First-principles data

formula; symmetry; functional; result
diaspore (aluminium oxyhydroxide); #62; r²SCAN+rVV10; volume of the unit cell (16 atoms) 116.8 Å³
K2Ga2S3Se; P3m1; PBE+D3(BJ); volume of the unit cell (8 atoms) 202.4 Å³
B1 C2 La1 Y1; #107; r²SCAN+SOC; "volume of the unit cell 159.4 Å³; number of formula units Z 2; volume per atom 15.94 Å³"
Ba1 Hf2 O6 Sr1; #44; r2SCAN meta-GGA; "volume of the unit cell 283.0 Å³; number of formula units Z 2; volume per atom 14.15 Å³"
Co8 Ir1; #139; MACE-MPA-0 (machine-learned potential); "volume of the unit cell 205.9 Å³; number of atoms in the cell 18"
B1 Ge1 Na1 O4; #161; r²SCAN+rVV10; volume of the unit cell (hexagonal axes, Z = 18) 1736 Å³
Co1 Ni2 Pd1; #216; PET-OMat-S (machine-learned potential); "volume of the unit cell 195.2 Å³; number of formula units Z 4"
Be2 Li10 O7; #2; GGA-PBE; volume of the unit cell (Z = 1) 161.9 Å³
Pt1 V6 Zn1; #200; r²SCAN+D3(BJ); "volume of the unit cell (8 atoms) 105.9 Å³; volume per atom 13.23 Å³"
O1 Ti6; #65; r2SCAN meta-GGA; "volume of the unit cell 210.1 Å³; number of atoms in the cell 14; volume per atom 15.01 Å³"
I2 O6 S1; #15; PET-OMat-S+D3(BJ) (machine-learned potential); volume of the unit cell (36 atoms) 597.0 Å³
lanthanum tantalate; #88; vdW-DF2; volume of the unit cell (Z = 4) 368.1 Å³